We ran r2SCAN+U on Mn<sub>3</sub>Sn<sub>3</sub>Te<sub>2</sub>O<sub>16</sub> in Cm and found that its elastic stiffness constant C<sub>46</sub> is -3.5 GPa. We ran r2SCAN+rVV10 on C<sub>17</sub>H<sub>38</sub>N<sub>4</sub>O<sub>3</sub> in P1 and found that its elastic stiffness constant C<sub>45</sub> is 0.7 GPa, its elastic stiffness constant C<sub>46</sub> is 1.5 GPa and its elastic stiffness constant C<sub>56</sub> is 0.0 GPa. When TiFeCoAl in F-43m is calculated with DFT-r2SCAN, the elastic stiffness constant C<sub>11</sub> is 405 GPa, the elastic stiffness constant C<sub>12</sub> is 108 GPa and the elastic stiffness constant C<sub>44</sub> is 150 GPa. When Sc<sub>6</sub>BiAs<sub>2</sub>P<sub>3</sub> in C2/m is calculated with DFT-r2SCAN, the elastic stiffness constant C<sub>44</sub> is 80.0 GPa, the elastic stiffness constant C<sub>55</sub> is 50.1 GPa, the elastic stiffness constant C<sub>66</sub> is 47.4 GPa, the elastic stiffness constant C<sub>15</sub> is 15.9 GPa, the elastic stiffness constant C<sub>25</sub> is -8.5 GPa and the elastic stiffness constant C<sub>35</sub> is -8.3 GPa. When InSbSe in Cm is calculated with r2SCAN+rVV10, the elastic stiffness constant C<sub>11</sub> is 26.6 GPa, the elastic stiffness constant C<sub>12</sub> is 10.4 GPa, the elastic stiffness constant C<sub>13</sub> is 12.7 GPa, the elastic stiffness constant C<sub>22</sub> is 66.8 GPa, the elastic stiffness constant C<sub>23</sub> is 15.1 GPa and the elastic stiffness constant C<sub>33</sub> is 37.0 GPa. When C<sub>24</sub>H<sub>42</sub>As<sub>2</sub>Br<sub>2</sub>Pd in P-1 is calculated with r2SCAN+rVV10, the elastic stiffness constant C<sub>45</sub> is 0.6 GPa, the elastic stiffness constant C<sub>46</sub> is 0.8 GPa and the elastic stiffness constant C<sub>56</sub> is -0.7 GPa. When Y<sub>4</sub>PTeSe<sub>2</sub> in P2/m is calculated with r2SCAN+rVV10, the elastic stiffness constant C<sub>46</sub> is 25.0 GPa. We ran r2SCAN+U on LiCdMoF6 in P-31c and found that its elastic stiffness constant C<sub>11</sub> is 108 GPa, its elastic stiffness constant C<sub>12</sub> is 58.2 GPa, its elastic stiffness constant C<sub>13</sub> is 60.6 GPa, its elastic stiffness constant C<sub>33</sub> is 81.8 GPa, its elastic stiffness constant C<sub>44</sub> is 40.3 GPa and its elastic stiffness constant C<sub>15</sub> is 7.7 GPa. We ran DFT-r2SCAN on Na<sub>4</sub>(SeO<sub>4</sub>)<sub>2</sub>·3H<sub>2</sub>O in Fdd2 and found that its elastic stiffness constant C<sub>44</sub> is 25.5 GPa, its elastic stiffness constant C<sub>55</sub> is 18.6 GPa and its elastic stiffness constant C<sub>66</sub> is 20.5 GPa. When AgGaSnTe<sub>4</sub> in I-4 is calculated with r2SCAN+rVV10, the elastic stiffness constant C<sub>16</sub> is -1.0 GPa. When CoGeOS in P2<sub>1</sub>/m is calculated with r2SCAN+rVV10 (remark: elastically unstable), the elastic stiffness constant C<sub>44</sub> is -9.1 GPa, the elastic stiffness constant C<sub>55</sub> is 11.6 GPa, the elastic stiffness constant C<sub>66</sub> is 67.1 GPa, the elastic stiffness constant C<sub>15</sub> is -0.5 GPa, the elastic stiffness constant C<sub>25</sub> is -0.4 GPa and the elastic stiffness constant C<sub>35</sub> is 0.0 GPa. When Ba<sub>2</sub>Ca<sub>2</sub>Bi<sub>3</sub> in C2/m is calculated with r2SCAN+rVV10, the elastic stiffness constant C<sub>11</sub> is 41.4 GPa, the elastic stiffness constant C<sub>12</sub> is 20.2 GPa, the elastic stiffness constant C<sub>13</sub> is 14.6 GPa, the elastic stiffness constant C<sub>22</sub> is 54.7 GPa, the elastic stiffness constant C<sub>23</sub> is 24.5 GPa and the elastic stiffness constant C<sub>33</sub> is 50.2 GPa. We ran r2SCAN+U on Mg2CoWO6 in P21/c and found that its elastic stiffness constant C<sub>11</sub> is 261 GPa, its elastic stiffness constant C<sub>12</sub> is 116 GPa, its elastic stiffness constant C<sub>13</sub> is 97.1 GPa, its elastic stiffness constant C<sub>22</sub> is 342 GPa, its elastic stiffness constant C<sub>23</sub> is 120 GPa and its elastic stiffness constant C<sub>33</sub> is 193 GPa. When Y<sub>4</sub>PtAg in F-43m is calculated with DFT-r2SCAN, the elastic stiffness constant C<sub>11</sub> is 103 GPa, the elastic stiffness constant C<sub>12</sub> is 44.9 GPa and the elastic stiffness constant C<sub>44</sub> is 25.2 GPa. We ran r2SCAN+U on CrSnSbO6 in P-31c and found that its elastic stiffness constant C<sub>11</sub> is 377 GPa, its elastic stiffness constant C<sub>12</sub> is 147 GPa, its elastic stiffness constant C<sub>13</sub> is 149 GPa, its elastic stiffness constant C<sub>33</sub> is 269 GPa, its elastic stiffness constant C<sub>44</sub> is 135 GPa and its elastic stiffness constant C<sub>15</sub> is -3.2 GPa. When C<sub>9</sub>H<sub>10</sub>ClNO in P-1 is calculated with r2SCAN+rVV10, the elastic stiffness constant C<sub>44</sub> is 5.1 GPa, the elastic stiffness constant C<sub>55</sub> is 5.8 GPa, the elastic stiffness constant C<sub>66</sub> is 7.1 GPa, the elastic stiffness constant C<sub>14</sub> is -0.9 GPa, the elastic stiffness constant C<sub>15</sub> is 0.1 GPa and the elastic stiffness constant C<sub>16</sub> is 5.7 GPa. When Hf<sub>3</sub>Cu<sub>4</sub>Zn<sub>2</sub> in C2/m is calculated with DFT-r2SCAN, the elastic stiffness constant C<sub>46</sub> is -25.5 GPa. We ran DFT-r2SCAN on LaPd<sub>3</sub>Zn<sub>2</sub> in P6/mmm and found that its elastic stiffness constant C<sub>11</sub> is 190 GPa, its elastic stiffness constant C<sub>12</sub> is 77.4 GPa, its elastic stiffness constant C<sub>13</sub> is 86.8 GPa, its elastic stiffness constant C<sub>33</sub> is 215 GPa and its elastic stiffness constant C<sub>44</sub> is 44.0 GPa. When K3LiSiO4 in P21/c is calculated with DFT-r2SCAN, the elastic stiffness constant C<sub>44</sub> is 14.3 GPa, the elastic stiffness constant C<sub>55</sub> is 26.3 GPa, the elastic stiffness constant C<sub>66</sub> is 11.5 GPa, the elastic stiffness constant C<sub>15</sub> is -0.8 GPa, the elastic stiffness constant C<sub>25</sub> is -2.8 GPa and the elastic stiffness constant C<sub>35</sub> is -7.1 GPa. We ran DFT-r2SCAN on MgZn<sub>4</sub>Ga<sub>2</sub> in P-1 and found that its elastic stiffness constant C<sub>11</sub> is 108 GPa, its elastic stiffness constant C<sub>12</sub> is 39.1 GPa, its elastic stiffness constant C<sub>13</sub> is 40.4 GPa, its elastic stiffness constant C<sub>22</sub> is 166 GPa, its elastic stiffness constant C<sub>23</sub> is 55.0 GPa and its elastic stiffness constant C<sub>33</sub> is 62.4 GPa. When RhPd<sub>2</sub>Bi<sub>4</sub> in C2/m is calculated with DFT-r2SCAN, the elastic stiffness constant C<sub>46</sub> is 14.9 GPa. We ran DFT-r2SCAN on Mg<sub>6</sub>NiAg<sub>5</sub> in Immm and found that its elastic stiffness constant C<sub>44</sub> is 57.2 GPa, its elastic stiffness constant C<sub>55</sub> is 14.4 GPa and its elastic stiffness constant C<sub>66</sub> is 55.2 GPa. When Ti<sub>3</sub>Fe<sub>4</sub>Si<sub>4</sub> in Immm is calculated with DFT-r2SCAN, the elastic stiffness constant C<sub>11</sub> is 209 GPa, the elastic stiffness constant C<sub>12</sub> is 120 GPa, the elastic stiffness constant C<sub>13</sub> is 117 GPa, the elastic stiffness constant C<sub>22</sub> is 258 GPa, the elastic stiffness constant C<sub>23</sub> is 69.6 GPa and the elastic stiffness constant C<sub>33</sub> is 290 GPa. When SrMg<sub>8</sub>Al<sub>4</sub> in I4/mmm is calculated with DFT-r2SCAN, the elastic stiffness constant C<sub>11</sub> is 97.0 GPa, the elastic stiffness constant C<sub>12</sub> is 17.6 GPa, the elastic stiffness constant C<sub>13</sub> is 28.3 GPa, the elastic stiffness constant C<sub>33</sub> is 84.4 GPa, the elastic stiffness constant C<sub>44</sub> is 26.9 GPa and the elastic stiffness constant C<sub>66</sub> is 33.2 GPa. We ran DFT-r2SCAN on Sc<sub>3</sub>MgO in Cm and found that its elastic stiffness constant C<sub>11</sub> is 145 GPa, its elastic stiffness constant C<sub>12</sub> is 45.1 GPa, its elastic stiffness constant C<sub>13</sub> is 26.1 GPa, its elastic stiffness constant C<sub>22</sub> is 164 GPa, its elastic stiffness constant C<sub>23</sub> is 32.4 GPa and its elastic stiffness constant C<sub>33</sub> is 169 GPa. When C3H2N2O3 in P21/c is calculated with r2SCAN+rVV10, the elastic stiffness constant C<sub>11</sub> is 25.8 GPa, the elastic stiffness constant C<sub>12</sub> is 16.8 GPa, the elastic stiffness constant C<sub>13</sub> is 11.6 GPa, the elastic stiffness constant C<sub>22</sub> is 22.8 GPa, the elastic stiffness constant C<sub>23</sub> is 8.4 GPa and the elastic stiffness constant C<sub>33</sub> is 91.1 GPa. When Mn<sub>3</sub>Ti<sub>3</sub>Sb<sub>2</sub>O<sub>16</sub> in P1 is calculated with r2SCAN+U, the elastic stiffness constant C<sub>24</sub> is -4.7 GPa, the elastic stiffness constant C<sub>25</sub> is 0.8 GPa, the elastic stiffness constant C<sub>26</sub> is 7.8 GPa, the elastic stiffness constant C<sub>34</sub> is -1.9 GPa, the elastic stiffness constant C<sub>35</sub> is 7.1 GPa and the elastic stiffness constant C<sub>36</sub> is 2.1 GPa. When Sn<sub>3</sub>SbSe<sub>6</sub> in P2<sub>1</sub>/m is calculated with r2SCAN+rVV10, the elastic stiffness constant C<sub>44</sub> is 16.1 GPa, the elastic stiffness constant C<sub>55</sub> is 18.3 GPa, the elastic stiffness constant C<sub>66</sub> is 23.6 GPa, the elastic stiffness constant C<sub>15</sub> is 2.7 GPa, the elastic stiffness constant C<sub>25</sub> is 4.1 GPa and the elastic stiffness constant C<sub>35</sub> is 0.1 GPa. When Cd<sub>4</sub>Te<sub>3</sub>S in Pmm2 is calculated with r2SCAN+rVV10, the elastic stiffness constant C<sub>44</sub> is 19.9 GPa, the elastic stiffness constant C<sub>55</sub> is 19.8 GPa and the elastic stiffness constant C<sub>66</sub> is 8.4 GPa. We ran r2SCAN+rVV10 and r2SCAN on KSmGeSe<sub>4</sub> in P2<sub>1</sub> and found that its elastic stiffness constant C<sub>44</sub> is 10.0 GPa, its elastic stiffness constant C<sub>55</sub> is 13.4 GPa, its elastic stiffness constant C<sub>66</sub> is 14.8 GPa, its elastic stiffness constant C<sub>15</sub> is -8.1 GPa, its elastic stiffness constant C<sub>25</sub> is 0.4 GPa and its elastic stiffness constant C<sub>35</sub> is 2.1 GPa. When Ba<sub>2</sub>IrPtAl<sub>4</sub> in Amm2 is calculated with DFT-r2SCAN, the elastic stiffness constant C<sub>44</sub> is 13.8 GPa, the elastic stiffness constant C<sub>55</sub> is 23.4 GPa and the elastic stiffness constant C<sub>66</sub> is 60.0 GPa. We ran DFT-r2SCAN on CaZn<sub>2</sub>Al<sub>5</sub> in Immm and found that its elastic stiffness constant C<sub>44</sub> is 44.2 GPa, its elastic stiffness constant C<sub>55</sub> is 42.3 GPa and its elastic stiffness constant C<sub>66</sub> is 25.9 GPa.